Simulation summary

rock-salt TiC (Fm-3m) | PBE | volume of the conventional unit cell (8 atoms) 81.52 Å³
vanadium arsenide (VAs) (P6₃/mmc, #194) | r2SCAN+rVV10 | volume of the conventional unit cell 64.64 Å³ | number of formula units Z 2 | volume per atom 16.16 Å³
GaHF₂ (P4/mmm, #123) | MS2 | volume of the conventional unit cell 50.64 Å³ | number of atoms in the cell 4
Hg₄CdS₂Se₃ (Imm2, #44) | r2SCAN | volume of the conventional unit cell 559.3 Å³ | number of formula units Z 2 | volume per atom 27.97 Å³
PdY₃O₆ (R-3, #148) | r2SCAN | volume of the conventional unit cell (hexagonal axes, 60 atoms) 849.0 Å³
Mg2GePbP4 (I-4) | HSE06 | volume of the conventional unit cell (Z = 2) 384.3 Å³
Al₄Co₆TaZr (Pmm2, #25) | PET-OMat-S (machine-learned potential) | volume of the conventional unit cell (12 atoms) 156.1 Å³
C15 Bi₂Rb | PET-OMAD-S (machine-learned potential) | volume of the conventional unit cell 861.6 Å³ | number of atoms in the cell 24
bcc titanium | LDA | volume of the conventional unit cell 31.96 Å³ | number of atoms in the cell 2
ZnMgO₂ (I4₁/amd, #141) | WC | volume of the conventional unit cell 153.8 Å³ | number of atoms in the cell 16
CdSnCs₂I₆ (P4/m, #83) | SevenNet-0 (machine-learned potential) | volume of the conventional unit cell 464.9 Å³ | number of formula units Z 1 | volume per atom 46.49 Å³
cobalt metagermanate (CoGeO₃) (C2/c, #15) | PET-OMat-S (machine-learned potential) | volume of the conventional unit cell 457.3 Å³ | number of atoms in the cell 40
PZT 50/50 (Pb₂ZrTiO₆) (I4mm, #107) | PBEsol | volume of the conventional unit cell 265.7 Å³ | number of atoms in the cell 20
Fe₄Ti₃ScSb₄ (P-43m, #215) | r2SCAN | volume of the conventional unit cell (12 atoms) 223.3 Å³
Zn₂MgPbTe₄ (P3m1, #156) | PBEsol | volume of the conventional unit cell 264.1 Å³ | number of atoms in the cell 8
GaInO₃ (C2/m, #12) | MACE-MPA-0 (machine-learned potential) | volume of the conventional unit cell (Z = 4) 239.8 Å³
gallium selenide (GaSe) (I4/mmm, #139) | r2SCAN | volume of the conventional unit cell (8 atoms) 163.6 Å³
SnFe₂PbO₆ (P4/mmm, #123) | PBEsol | volume of the conventional unit cell 109.8 Å³ | number of formula units Z 1
ZrGeSi2O8 (I-4) | SevenNet-0+D3(BJ) (machine-learned potential) | volume of the conventional unit cell 223.6 Å³ | number of atoms in the cell 24
Ga₂PSb (P3m1, #156) | PET-OMAD-S (machine-learned potential) | volume of the conventional unit cell 96.25 Å³ | number of formula units Z 1
Sc3PS2 (C2/c) | PBEsol | volume of the conventional unit cell 419.5 Å³ | number of atoms in the cell 24
SnBe₄SrO₇ (F-43m, #216) | r2SCAN+rVV10 | volume of the conventional unit cell 474.8 Å³ | number of formula units Z 4
Hf2CSi (P63/mmc) | mBEEF | volume of the conventional unit cell 120.7 Å³ | number of formula units Z 2
Al₁₈In₁₇VP₃₆ (Pm, #6) | PBEsol | volume of the conventional unit cell (Z = 1) 1627 Å³ | volume per atom 22.60 Å³
HgGe2O5 (P-1) | r2SCAN | volume of the conventional unit cell (Z = 2) 188.6 Å³ | volume per atom 11.79 Å³
BiInS₃ (Pnma, #62) | SOGGA | volume of the conventional unit cell (Z = 4) 463.2 Å³
corundum-type In2O3 (R-3c) | LDA | volume of the conventional unit cell (hexagonal axes) 377.8 Å³ | number of atoms in the cell 30 | volume per atom 12.59 Å³
LaCoAs (I41md) | HSE06 | volume of the conventional unit cell 259.7 Å³ | number of formula units Z 4 | volume per atom 21.65 Å³
GeI4 (P-43m) | LDA | volume of the conventional unit cell (5 atoms) 199.4 Å³
AlTa₄C₂As (P-6m2, #187) | LDA | volume of the conventional unit cell (Z = 1) 111.2 Å³
WNb₃O₈ (Immm, #71) | PET-MAD-S 1.6 (machine-learned potential) | volume of the conventional unit cell 277.6 Å³ | number of formula units Z 2
GaAlTe2 (R3m) | r2SCAN+rVV10 | volume of the conventional unit cell (hexagonal axes, 12 atoms) 369.2 Å³